First-principles data

half-Heusler BiPdSc(100) surface (F$\bar{4}$3m)
functional: r2SCAN
vacuum work function: 3.65 eV

Al$_{5}$Pd$_{2}$Y (Immm)
functional: r2SCAN
yttrium 4d density of states at the Fermi energy per eV per yttrium atom: 0.44
palladium 4d density of states at the Fermi energy per eV per palladium atom: 0.12
aluminum 3p density of states at the Fermi energy per eV per aluminum atom: 0.21

ZnCoSb (F$\bar{4}$3m)
functional: r2SCAN
electronic density of states N(E$_{F}$) with SO coupling: 0.69 per eV per atom

CuLa$_{3}$GeSe$_{7}$ (P6$_{3}$)
functional: r2SCAN+rVV10
magnitude of the Cu quadrupole coupling constant: 36.6 MHz
highest zero-field quadrupole resonance frequency of the Cu nuclei: 18.3 MHz
Ge-site V$_{zz}$: -1.63 ×10²¹ V/m²
germanium electric field gradient (EFG) asymmetry parameter: 0.00
magnitude of the Ge quadrupole coupling constant: 7.74 MHz
highest zero-field quadrupole resonance frequency of the Ge nuclei: 1.29 MHz

CrSiTe$_{3}$ (chromium silicon tritelluride) (R$\bar{3}$), uniaxial [1$\bar{1}$00] strain of +0.8%
functional: PET-OMat-S+D3(BJ) (machine-learned potential)
softest optical mode frequency at q = 0 (negative if unstable): 81.76 cm-1

ZrHfSbP (P$\bar{6}$m2)
functional: PET-MAD-S 1.6 (machine-learned potential)
remark: without LO-TO splitting
ω$_{max}$(Γ): 384 cm-1

junitoite (CaZn$_{2}$Si$_{2}$O$_{7}$·H$_{2}$O)
functional: r2SCAN
constant-volume specific heat capacity at 298 K: 0.676 J/g·K

AcNi2As2 (Pnma)
functional: r2SCAN
bulk modulus B: 106 GPa